DFT results

[LDA] triclinic ZnCd2PbSe4 [P1, no. 1], Cm configuration, 54% heteroatomic pairs (remark: doubtful: it includes the strain energy of another functional's geometry): energy measured from that of the Cm ordering with an unlike-pair fraction of 46% = -18.23 meV per atom